Simulation summary

Compound  Symmetry  Theory  Volume of the conventional unit cell (Z = 4) [Å³]
orthorhombic YAuOSe  Cmme  SevenNet-l3i5 (machine-learned potential)  306.5